Computed values

[rVV10] β-V2O5 (space group P21/m), Pb substituting for V (4-fold site), 1 in 8: substitutional energy = 7.28 eV